DFT results

tetragonal CoNiSi4 in No. 123 by GFN1-xTB (tight binding) => cell volume V 84.92 Å³, number of atoms in the cell 6
Li3Cl2F in I4/mmm by MS2 => volume of the conventional unit cell (12 atoms) 175.6 Å³
cubic ScIr2Cd in No. 225 by SCAN => unit-cell volume 259.8 Å³, number of formula units Z 4, volume per atom 16.24 Å³
cubic CsTlF3 in No. 225 by MACE-MPA-0 (machine-learned potential) => unit cell volume (Z = 8) 944.0 Å³